DFT results

At the LAK level, tetragonal Co2PdSi2 [P4/mbm, No. 127] (remark: doubtful: it includes the strain energy of another functional's geometry) shows a ΔEf of -0.21 eV/atom.

At the DFT-PBEsol level, thortveitite-type Sc2Ge2O7 [C2/m] shows a ΔEf of -2.60 eV/atom.

At the DFT (LDA) level, orthorhombic Ba3CaO4 [Cmmm, No. 65] (remark: doubtful: it includes the strain energy of another functional's geometry) shows a ΔEf of -2.92 eV/atom.

According to DFT-r2SCAN, hexagonal Gd5Pt3 [P63/mcm, No. 193] has a ΔEf of -0.98 eV/atom.